Computed values

formula, symmetry, case, theory, result
monoclinic As2P, C2/m, electron carriers, HSE06 with spin–orbit coupling, highest power factor over relaxation time (300 K) 15 ×10¹⁰ W/(m K² s); highest power factor over relaxation time (600 K) 43 ×10¹⁰ W/(m K² s); highest power factor over relaxation time (900 K) 75 ×10¹⁰ W/(m K² s)
monoclinic ClErH2O2, P21/m, T = 300 K, r2SCAN+rVV10, frequency below which heat is carried in 100 nm grains (50%) 74 cm-1